DFT results

crystal, symmetry, theory, result
Tm3PbC, Pm-3m, r2SCAN, Tm RMS displacement per axis at 0 K 0.033 Å; Pb RMS displacement per axis at 0 K 0.033 Å; C RMS displacement per axis at 0 K 0.056 Å
monoclinic Ca5GeBr12, "C2/m, monoclinic", r2SCAN+rVV10, Ca RMS displacement per axis at 0 K 0.058 Å; Ge RMS displacement per axis at 0 K 0.053 Å; Br RMS displacement per axis at 0 K 0.053 Å
rhombohedral BiSb3Te6, "R3m, rhombohedral", r2SCAN+rVV10, Bi RMS displacement per axis at 0 K 0.038 Å; Sb RMS displacement per axis at 0 K 0.044 Å; Te RMS displacement per axis at 0 K 0.041 Å
tetragonal K3PtH5, "P4/mbm, tetragonal", r2SCAN, K RMS displacement per axis at 0 K 0.069 Å; Pt RMS displacement per axis at 0 K 0.041 Å; H RMS displacement per axis at 0 K 0.165 Å
tetragonal BaAgSF, "P4/nmm, tetragonal", r2SCAN, Ag RMS displacement per axis at 0 K 0.052 Å; Ba RMS displacement per axis at 0 K 0.038 Å; S RMS displacement per axis at 0 K 0.056 Å; F RMS displacement per axis at 0 K 0.065 Å
rhombohedral Ba3LaBiS6, "R-3c, rhombohedral", r2SCAN+rVV10, Ba RMS displacement per axis at 0 K 0.041 Å; La RMS displacement per axis at 0 K 0.037 Å; Bi RMS displacement per axis at 0 K 0.033 Å; S RMS displacement per axis at 0 K 0.057 Å
CsK2PdF5, P4/mbm, r2SCAN, Cs RMS displacement per axis at 0 K 0.047 Å; K RMS displacement per axis at 0 K 0.060 Å; Pd RMS displacement per axis at 0 K 0.040 Å; F RMS displacement per axis at 0 K 0.074 Å
C36 ScFe2, P63/mmc, r2SCAN, Sc RMS displacement per axis at 0 K 0.044 Å; Fe RMS displacement per axis at 0 K 0.041 Å
rhombohedral scandium carbodiimide, "R-3c, rhombohedral", r2SCAN, Sc RMS displacement per axis at 0 K 0.044 Å; C RMS displacement per axis at 0 K 0.058 Å; N RMS displacement per axis at 0 K 0.064 Å
β-Ba3Y(BO3)3, -, r2SCAN, Ba RMS displacement per axis at 0 K 0.037 Å; Y RMS displacement per axis at 0 K 0.036 Å; B RMS displacement per axis at 0 K 0.054 Å; O RMS displacement per axis at 0 K 0.062 Å
SrBi2Se4, R-3m, r2SCAN+rVV10, Sr RMS displacement per axis at 0 K 0.043 Å; Bi RMS displacement per axis at 0 K 0.038 Å; Se RMS displacement per axis at 0 K 0.045 Å
orthorhombic YAuAl, "Pnma, orthorhombic", r2SCAN, Y RMS displacement per axis at 0 K 0.040 Å; Au RMS displacement per axis at 0 K 0.033 Å; Al RMS displacement per axis at 0 K 0.054 Å